* Ta2Li2O3F6 in No. 152: r2SCAN meta-GGA cohesive energy per atom with spin-orbit coupling (SOC) 5.79 eV per atom
* In2PdK3O6 in No. 12: r2SCAN shifted to the HSE06 gap computed excess of the optical onset over the energy gap 0.08 eV, direct optical absorption onset E_onset at 10 μm⁻¹ 2.65 eV, absorption coefficient at 589 nm from direct transitions 0.00 per μm, maximum theoretical PV efficiency for a 0.5-micrometer-thick absorber (direct absorption only) 5.6 %
* RuCrLaO6 in No. 2: r2SCAN meta-GGA mean Cr spin magnetic moment including the spin polarization it induces 1.88 μB, mean Ru spin magnetic moment including the spin polarization it induces 2.74 μB
* trigonal GeO2(10-11) on top of cubic CdO(100): r2SCAN+rVV10 shortest nearest-neighbour distance across the interface 1.77 Å, interface dipole Δ 1.35 eV
* CaMgNiH4 in P213: r2SCAN meta-GGA size of the Mg NMR quadrupolar coupling CQ 13.4 MHz, highest nuclear quadrupole resonance frequency of magnesium 4.01 MHz, principal component of the electric field gradient at the nickel site -3.01 ×10²¹ V/m², Ni quadrupolar asymmetry parameter ηQ 0.00, size of the Ni NMR quadrupolar coupling CQ 11.8 MHz, highest nuclear quadrupole resonance frequency of nickel 5.89 MHz
* Nd4Na5Si4O16F in No. 82, fluorine-site sulfur (S_F): HSE06 hybrid DFT (remark: further charges may be stable; 4f levels left out) transition level ε(3+/+) measured from the VBM 1.55 eV, transition level ε(3+/+) measured down from the CBM 4.77 eV, transition level ε(+/−) measured from the VBM 2.41 eV, transition level ε(+/−) measured down from the CBM 3.91 eV
* CuFeSr2O4 in No. 38, 1:1 superlattice: MACE-MPA-0 (machine-learned potential) elastic Debye temperature θD 352.7 K
* Pt2Pd9Co in No. 123: r2SCAN meta-GGA DOS at the Fermi level (SOC included) 1.18 per eV per atom
* alpha-germanium monotelluride in No. 160, germanium-site nickel (Ni_Ge), defect formation energy minimized over growth conditions: r2SCAN+rVV10 with HSE06 band edges energy of defect formation with the Fermi level at the gap centre 0.75 eV
* Ga5AlN4As2 in P3m1, on the lattice of Ga5AlN4P2: GGA-PBEsol computed energy gap 0.0 eV
* Cu2MoO4 in Fddd, Cu vacancy: r2SCAN with HSE06 band edges (remark: further charges may be stable) ZPL (e⁻ capture at q = 0) 1.94 eV, reorganization energy for electron capture by the q = 0 defect 0.19 eV, mean energy of the phonons coupled to electron capture by a center of charge 0 77 meV, classical barrier for electron capture by multiphonon emission at a center of charge 0 3.89 eV, PL peak position for radiative electron capture by the 0 charge state 1.74 eV, FWHM at 300 K of the luminescence from electron capture by a centre of charge 0 0.30 eV
* FeMnZrP2 in No. 119: r2SCAN meta-GGA average atomic basin volume of zirconium from Bader analysis 13.2 Å^3, average atomic basin volume of manganese from Bader analysis 10.4 Å^3, average atomic basin volume of iron from Bader analysis 10.7 Å^3, average atomic basin volume of phosphorus from Bader analysis 15.0 Å^3
* Ti2CuAl in Pmmm, +1.5% biaxial strain in the (001) plane: optB88-vdW cell volume per atom 15 Å^3/atom
* Sr3BiTe4 in I4/mmm: r2SCAN+rVV10 lightness in the CIE L*a*b* color space 46, CIELAB a* 4, yellowness (b*) -15, CIELAB chroma C* 16
* Mg2SrSb2 in No. 164: r2SCAN with spin–orbit coupling (remark: The undoped crystal's own electrons and holes change the coefficient by 10 μV/K or more up to 10¹⁸ per cm³ at 900 K, and the second set's often at heavier doping and lower temperature too. Those values hang on the gap, and on giving electrons and holes the same relaxation time. r2SCAN usually makes a gap too narrow. HSE06 gives these bands a gap of 1.27 eV) undoped electrical conductivity over relaxation time along the a axis at 600 K 0.00017 ×10¹⁸ per Ω m s, undoped electrical conductivity over relaxation time along the a axis at 900 K 0.012 ×10¹⁸ per Ω m s, intrinsic σ/τ along c at 600 K 8.1e-05 ×10¹⁸ per Ω m s, intrinsic σ/τ along c at 900 K 0.0058 ×10¹⁸ per Ω m s
* YPt4CuAl2 in R-3m: r2SCAN meta-GGA 4d orbital population per Y atom (occupied states) 1.9, barycentre of the filled part of the Y 4d band referenced to the Fermi energy -2.33 eV, 5d orbital population per Pt atom (occupied states) 9.1, barycentre of the filled part of the Pt 5d band referenced to the Fermi energy -3.53 eV, 3d orbital population per Cu atom (occupied states) 9.7, barycentre of the filled part of the Cu 3d band referenced to the Fermi energy -2.69 eV
* Zn2PAs3 in Cmc21: HSE06 hybrid DFT computed minimum direct band gap 1.218 eV
* Nb2ZrC in No. 65: SG4 ΔHf -0.4 eV per atom
* (110) AlTi3C surface in No. 221, top layer TiAlC, then 2 Ti: r2SCAN meta-GGA work function 3.6 eV
* CsK2PuCl6 in R3: r2SCAN+U Pu magnetic moment 4.73 μB
* Zn2GeSiN4 in No. 82, germanium-site aluminum (Al_Ge), μi fixed by the host's decomposition phases: r2SCAN with HSE06 band edges (remark: further charges may be stable) formation energy at the VBM for charge state +1 2.52 eV, formation energy at the VBM for charge state 0 2.20 eV, formation energy at the VBM for charge state -1 2.78 eV
* Y8ON in No. 2, 2:2 superlattice: GGA-PBEsol electronic DOS in a window of about ±0.4 eV centered on the Fermi energy 1.237 states/eV per atom
* Fe(CF3SO3)2·6H2O in No. 2: r2SCAN+U+rVV10 θCW -0.14 K
* GaIr2Mn in No. 123: r2SCAN meta-GGA lowest Γ-point phonon frequency excluding acoustic modes (imaginary reported as negative) 103.5 cm-1
* PtNiTeO6 in No. 102: r2SCAN+U electron effective mass mn* (density of states) 0.59 m_0, conduction band effective density of states Nc at 300 K 1.2e+19 cm⁻³, energy offset of the next same-spin conduction band 0.36 eV, mh* 6.5 m_0, density-of-states mass md* for holes 7.2 m_0, effective density of states in the valence band at 300 K 4.8e+20 cm⁻³
* Sn2STe in No. 38, same cell size and shape as Pb2STe: rev-vdW-DF2 computed energy gap 0.0 eV
* Ti5Ge4 in No. 62: r2SCAN meta-GGA bulk modulus 138 GPa
* WNbO4 in No. 113: r2SCAN meta-GGA cell volume per atom 11 Å^3/atom
* hexagonal Laves phase WBe2, tungsten-site chromium (Cr_W), 1 out of 12: TM electronic DOS in a window of about ±0.4 eV centered on the Fermi energy 0.248 states/eV per atom
* MoPdBaO6 in No. 149: r2SCAN meta-GGA principal component of the electric field gradient at the barium site -8.98 ×10²¹ V/m², Ba quadrupolar asymmetry parameter ηQ 0.00, size of the Ba NMR quadrupolar coupling CQ 51.2 MHz, highest nuclear quadrupole resonance frequency of barium 25.6 MHz, principal component of the electric field gradient at the molybdenum site 5.13 ×10²¹ V/m², Mo quadrupolar asymmetry parameter ηQ 0.00
* ThTe2I2 in No. 12, temp. 300 K: r2SCAN+rVV10 κ-weighted median phonon group velocity for transport along the least conductive direction 0.78 km/s, median lifetime of the phonons responsible for heat conduction along the hardest heat-flow direction 26 ps
* Ga3Mn5 in No. 65: r2SCAN meta-GGA average atomic basin volume of manganese from Bader analysis 13.0 Å^3, average atomic basin volume of gallium from Bader analysis 16.0 Å^3